Calculated properties

Within r2SCAN with HSE06's shift, 51SiO2·49MgO glass (remark: a learned potential made the glass) is found to have a calculated E_Tauc of 5.856 eV and a refractive index n at λ = 633 nm of 1.592.

CB electrons in ordered Ba0.5Sr0.5SeO4 (R-3) was studied in r2SCAN+SOC, where its Seebeck coefficient α for a doping density of 1e+18/cm³ at 600 K equals -508 uV/K, its Seebeck coefficient α for a doping density of 1e+19/cm³ at 600 K equals -312 uV/K and its Seebeck coefficient α for a doping density of 1e+20/cm³ at 600 K equals -135 uV/K.